Computed values

compound  space group  theory  result
LiICl  P1  DFT-HSE06  volume of the conventional unit cell 193.1 Å³; number of formula units Z 2; volume per atom 32.19 Å³
thortveitite-type indium germanate  #12  DFT-PBEsol  unit-cell volume (Z = 2) 287.7 Å³
V3Ta  #225  DFT-PBEsol  conventional cell volume (Z = 4) 227.2 Å³
Sn2O  #141  MACE-MPA-0 (machine-learned potential)  unit cell volume 235.6 Å³; number of atoms in the cell 12